According to DFT-r2SCAN, Co4AgGa5 intermetallic (P4/mmm) has an interband ε2 (0.5 eV) of 30, an interband ε2 (0.75 eV) of 27, an interband ε2 (1 eV) of 25, an interband ε2 (1.25 eV) of 25, an interband ε2 (1.5 eV) of 20 and an interband ε2 (2 eV) of 17.
According to DFT-r2SCAN, Zr2RhPd intermetallic (Amm2) has an interband ε2 (0.5 eV) of 66, an interband ε2 (0.75 eV) of 45, an interband ε2 (1 eV) of 32, an interband ε2 (1.25 eV) of 26, an interband ε2 (1.5 eV) of 24 and an interband ε2 (2 eV) of 20.
According to DFT-r2SCAN, Ti2MoIn (P4/mmm) has an interband ε2 (0.5 eV) of 35, an interband ε2 (0.75 eV) of 24, an interband ε2 (1 eV) of 26, an interband ε2 (1.25 eV) of 25, an interband ε2 (1.5 eV) of 24 and an interband ε2 (2 eV) of 28.
According to DFT-r2SCAN, HfZrZn2 intermetallic (P4/mmm) has an interband ε2 (0.5 eV) of 49, an interband ε2 (0.75 eV) of 39, an interband ε2 (1 eV) of 29, an interband ε2 (1.25 eV) of 25, an interband ε2 (1.5 eV) of 27 and an interband ε2 (2 eV) of 28.
According to DFT-r2SCAN, ThCu2Si2 (thorium copper silicide) (I4/mmm) has an interband ε2 (0.5 eV) of 41, an interband ε2 (0.75 eV) of 29, an interband ε2 (1 eV) of 28, an interband ε2 (1.25 eV) of 25, an interband ε2 (1.5 eV) of 23 and an interband ε2 (2 eV) of 19.
At the DFT-r2SCAN level, SrCuAlGe2 (strontium copper aluminum germanide) (I-4m2) shows an interband ε2 (3 eV) of 18 and an interband ε2 (5 eV) of 8.4.
At the DFT-r2SCAN level, Pd7GaP2Te2 (I4/mmm) shows an interband ε2 (3 eV) of 8.9 and an interband ε2 (5 eV) of 4.8.
According to DFT-r2SCAN, PtIn4 intermetallic (I4/mmm) has an interband ε2 (0.5 eV) of 60, an interband ε2 (0.75 eV) of 40, an interband ε2 (1 eV) of 23, an interband ε2 (1.25 eV) of 21, an interband ε2 (1.5 eV) of 25 and an interband ε2 (2 eV) of 21.
According to DFT-r2SCAN, Cu5AuGe (copper gold germanide) (Cmmm) has an interband ε2 (0.5 eV) of 57, an interband ε2 (0.75 eV) of 61, an interband ε2 (1 eV) of 36, an interband ε2 (1.25 eV) of 23, an interband ε2 (1.5 eV) of 19 and an interband ε2 (2 eV) of 13.
At the DFT-r2SCAN level, Hf6GaAs2 (hafnium gallium arsenide) (P-62m) shows an interband ε2 (0.5 eV) of 39, an interband ε2 (0.75 eV) of 34, an interband ε2 (1 eV) of 26, an interband ε2 (1.25 eV) of 26, an interband ε2 (1.5 eV) of 27 and an interband ε2 (2 eV) of 31.
At the DFT-r2SCAN level, YScZn4 (P6/mmm) shows an interband ε2 (3 eV) of 6.6 and an interband ε2 (5 eV) of 9.9.
At the r2SCAN+rVV10 level, Sc6SnSb5 (scandium tin antimonide) (C2/m) shows an interband ε2 (0.5 eV) of 33, an interband ε2 (0.75 eV) of 23, an interband ε2 (1 eV) of 16, an interband ε2 (1.25 eV) of 14, an interband ε2 (1.5 eV) of 14 and an interband ε2 (2 eV) of 14.
At the DFT-r2SCAN level, La3Ni2Rh2Si4 (lanthanum nickel rhodium silicide) (Immm) shows an interband ε2 (3 eV) of 12 and an interband ε2 (5 eV) of 8.3.
At the DFT-r2SCAN level, CaNiSi (calcium nickel silicide) (C2/m) shows an interband ε2 (0.5 eV) of 27, an interband ε2 (0.75 eV) of 29, an interband ε2 (1 eV) of 24, an interband ε2 (1.25 eV) of 20, an interband ε2 (1.5 eV) of 18 and an interband ε2 (2 eV) of 13.
At the DFT-r2SCAN level, Mg4Cu intermetallic (I4/m) shows an interband ε2 (3 eV) of 3.1 and an interband ε2 (5 eV) of 1.3.
At the DFT-r2SCAN level, SrPt3Al2 intermetallic (P6/mmm) shows an interband ε2 (3 eV) of 4.6 and an interband ε2 (5 eV) of 4.8.
At the DFT-r2SCAN level, Heusler SnMnRu2 shows an interband ε2 (0.5 eV) of 26, an interband ε2 (0.75 eV) of 27, an interband ε2 (1 eV) of 24, an interband ε2 (1.25 eV) of 21, an interband ε2 (1.5 eV) of 22 and an interband ε2 (2 eV) of 21.
At the DFT-r2SCAN level, BaCu4Ge2 (Cmmm) shows an interband ε2 (0.5 eV) of 32, an interband ε2 (0.75 eV) of 21, an interband ε2 (1 eV) of 13, an interband ε2 (1.25 eV) of 10, an interband ε2 (1.5 eV) of 12 and an interband ε2 (2 eV) of 14.
According to DFT-r2SCAN, LaRhAs (I41md) has an interband ε2 (3 eV) of 10 and an interband ε2 (5 eV) of 8.8.
According to DFT-r2SCAN, AuSnF (gold tin fluoride) (C2) has an interband ε2 (0.5 eV) of 21, an interband ε2 (0.75 eV) of 18, an interband ε2 (1 eV) of 17, an interband ε2 (1.25 eV) of 13, an interband ε2 (1.5 eV) of 15 and an interband ε2 (2 eV) of 16.
According to DFT-r2SCAN, Sc2Pt4InAl intermetallic (P-3m1) has an interband ε2 (3 eV) of 13 and an interband ε2 (5 eV) of 6.8.
At the DFT-r2SCAN level, Pd4Pt4Te (I4/mmm) shows an interband ε2 (3 eV) of 12 and an interband ε2 (5 eV) of 5.1.
According to DFT-r2SCAN, Rh2Ni2GeSi (P4mm) has an interband ε2 (3 eV) of 15 and an interband ε2 (5 eV) of 8.9.
According to DFT-r2SCAN, TiMnCu4Al2 intermetallic (P4/mmm) has an interband ε2 (0.5 eV) of 36, an interband ε2 (0.75 eV) of 25, an interband ε2 (1 eV) of 23, an interband ε2 (1.25 eV) of 25, an interband ε2 (1.5 eV) of 22 and an interband ε2 (2 eV) of 16.